r2SCAN+rVV10 run on triclinic C₈H₇CdFO₆ in No. 2 finished: 2p-projected electron count per O site in the occupied bands = 4.9, occupied O 2p band center relative to the valence band maximum = -3.45 eV, 2p-projected electron count per F site in the occupied bands = 5.3, occupied F 2p band center relative to the valence band maximum = -5.36 eV
r²SCAN run on monoclinic Er₂Na₂B₂TeO₁₀ in No. 14 finished: 5p-projected electron count per Te site in the occupied bands = 1.3, occupied Te 5p band center relative to the valence band maximum = -5.46 eV, 2p-projected electron count per O site in the occupied bands = 5.0, occupied O 2p band center relative to the valence band maximum = -2.30 eV
r²SCAN run on ScNb2Mn3 in P4/mmm finished: 3d-projected electron count per Sc site in the occupied bands = 1.8, centroid of the occupied Sc 3d PDOS (E_F = 0) = -1.53 eV, 4d-projected electron count per Nb site in the occupied bands = 4.5, centroid of the occupied Nb 4d PDOS (E_F = 0) = -2.25 eV, 3d-projected electron count per Mn site in the occupied bands = 5.6, centroid of the occupied Mn 3d PDOS (E_F = 0) = -2.60 eV
r²SCAN run on tetragonal Zn₅Au₄Rh in No. 123 finished: 4d-projected electron count per Rh site in the occupied bands = 8.8, centroid of the occupied Rh 4d PDOS (E_F = 0) = -2.30 eV, 5d-projected electron count per Au site in the occupied bands = 9.8, centroid of the occupied Au 5d PDOS (E_F = 0) = -5.14 eV, 3d-projected electron count per Zn site in the occupied bands = 10, centroid of the occupied Zn 3d PDOS (E_F = 0) = -7.72 eV
r²SCAN run on triclinic Pd₂HgKF₈ in No. 2 finished: 2p-projected electron count per F site in the occupied bands = 5.6, centroid of the occupied F 2p PDOS (E_F = 0) = -4.01 eV
r²SCAN run on orthorhombic NiPrGe₃ in No. 65 finished: 5d-projected electron count per Pr site in the occupied bands = 2.4, centroid of the occupied Pr 5d PDOS (E_F = 0) = -2.69 eV, 3d-projected electron count per Ni site in the occupied bands = 8.9, centroid of the occupied Ni 3d PDOS (E_F = 0) = -2.31 eV, 4s-projected electron count per Ge site in the occupied bands = 1.4, centroid of the occupied Ge 4s PDOS (E_F = 0) = -8.89 eV
r²SCAN run on tetragonal Pd₃RuSc₄ in No. 123 finished: 3d-projected electron count per Sc site in the occupied bands = 1.8, centroid of the occupied Sc 3d PDOS (E_F = 0) = -2.36 eV, 4d-projected electron count per Ru site in the occupied bands = 7.6, centroid of the occupied Ru 4d PDOS (E_F = 0) = -2.10 eV, 4d-projected electron count per Pd site in the occupied bands = 9.3, centroid of the occupied Pd 4d PDOS (E_F = 0) = -3.69 eV
r²SCAN run on Mg3Rh3Ge in R-3m finished: 4d-projected electron count per Rh site in the occupied bands = 8.8, centroid of the occupied Rh 4d PDOS (E_F = 0) = -2.44 eV, 4s-projected electron count per Ge site in the occupied bands = 1.5, centroid of the occupied Ge 4s PDOS (E_F = 0) = -9.33 eV, 4p-projected electron count per Ge site in the occupied bands = 3.1, centroid of the occupied Ge 4p PDOS (E_F = 0) = -3.77 eV
r2SCAN+U run on orthorhombic MoNd₃O₇ in No. 19 finished: 5d-projected electron count per Nd site in the occupied bands = 1.2, occupied Nd 5d band center relative to the valence band maximum = -3.36 eV, 4d-projected electron count per Mo site in the occupied bands = 3.5, occupied Mo 4d band center relative to the valence band maximum = -4.65 eV, 2p-projected electron count per O site in the occupied bands = 4.9, occupied O 2p band center relative to the valence band maximum = -3.05 eV
r²SCAN run on orthorhombic GaAg₅Pd₆ in No. 71 finished: 4p-projected electron count per Ga site in the occupied bands = 2.0, centroid of the occupied Ga 4p PDOS (E_F = 0) = -3.84 eV
r²SCAN run on Ag2TeS in P21 finished: 4d-projected electron count per Ag site in the occupied bands = 9.8, occupied Ag 4d band center relative to the valence band maximum = -3.97 eV, 5s-projected electron count per Te site in the occupied bands = 1.8, occupied Te 5s band center relative to the valence band maximum = -11.28 eV, 5p-projected electron count per Te site in the occupied bands = 4.2, occupied Te 5p band center relative to the valence band maximum = -2.96 eV
r2SCAN+rVV10 run on Na2Li2SrBi2 in R-3m finished: 6s-projected electron count per Bi site in the occupied bands = 1.8, occupied Bi 6s band center relative to the valence band maximum = -9.97 eV, 6p-projected electron count per Bi site in the occupied bands = 4.8, occupied Bi 6p band center relative to the valence band maximum = -1.40 eV